yttrium ultraphosphate (YP5O14) (space group C2/c), O_i center; r2SCAN with HSE06 band edges; double donor level (2+/1+) below Ec: 7.34 eV; donor level (1+/0) above Ev: 1.88 eV; donor ionization energy (1+/0): 5.61 eV; acceptor ionization energy (0/1-): 2.50 eV; acceptor level (0/1-) below Ec: 4.99 eV
Sr3BN3 (space group P4/mmm), O on N's site, site 1c at 0.5 0.5 0; HSE06; donor ionization energy (1+/0): 0.01 eV
ordered Ba0.25Sr0.75F2 (space group Pm-3m), F_i center; r2SCAN with HSE06 band edges; donor ionization energy (1+/0): 8.27 eV; acceptor ionization energy (0/1-): 1.66 eV; acceptor level (0/1-) below Ec: 6.96 eV
Mg2NbN3 (space group C2/c), Ti on Nb's site; r2SCAN with HSE06 band edges (remark: further charges may be stable); acceptor level (0/1-) below Ec: 2.25 eV
GaAlTe3 (space group Cc), Si_Ga center; r2SCAN+rVV10 with HSE06 band edges (remark: further charges may be stable); transition level (1+/1-) below Ec: 0.34 eV
Zn3WN4 (space group Pmn21), N_i center; r2SCAN with HSE06 band edges (remark: further charges may be stable); triple donor level (3+/2+) below Ec: 3.61 eV; double donor level (2+/1+) above Ev: 0.57 eV; double donor level (2+/1+) below Ec: 3.27 eV; donor level (1+/0) above Ev: 1.42 eV; donor ionization energy (1+/0): 2.42 eV
double perovskite Ca2ScSbO6, V_Sc center; r2SCAN with HSE06 band edges (remark: further charges may be stable); transition level (3+/1+) below Ec: 4.72 eV; triple acceptor level (2-/3-) above Ev: 1.94 eV; triple acceptor level (2-/3-) below Ec: 3.84 eV
SrZnAsF (space group P4/nmm), F_As center; r2SCAN with HSE06 band edges (remark: further charges may be stable); transition level (2+/0) below Ec: 1.32 eV
BiGaTeO6 (space group P312), Cr_Ga center; DD-RSH-CAM; donor ionization energy (1+/0): 4.10 eV; transition level (0/2-) above Ev: 3.77 eV; transition level (0/2-) below Ec: 0.66 eV
La2MoO6 (space group I41/acd), N_O center, Wyckoff position 32g (0.17, 0.08, 0.84); r2SCAN with HSE06 band edges (remark: further charges may be stable); triple donor level (3+/2+) below Ec: 3.44 eV; double donor level (2+/1+) above Ev: 0.74 eV; double donor level (2+/1+) below Ec: 3.26 eV; transition level (1+/1-) above Ev: 1.60 eV; transition level (1+/1-) below Ec: 2.40 eV
Mg2VN3 (space group Cmc21), Mg on V's site; r2SCAN with HSE06 band edges; triple donor level (3+/2+) below Ec: 2.76 eV
LuBiO3 (space group C2/c), V_Bi center; HSE06; donor ionization energy (1+/0): 3.16 eV; acceptor ionization energy (0/1-): 1.13 eV; acceptor level (0/1-) below Ec: 2.97 eV; transition level (1-/3-) above Ev: 1.38 eV; transition level (1-/3-) below Ec: 2.72 eV
ScInO3 (space group R-3), In vacancy; HSE06 (remark: further charges may be stable); double donor level (2+/1+) below Ec: 3.44 eV; transition level (1+/1-) above Ev: 1.51 eV; transition level (1+/1-) below Ec: 3.37 eV; transition level (1-/3-) above Ev: 1.68 eV; transition level (1-/3-) below Ec: 3.20 eV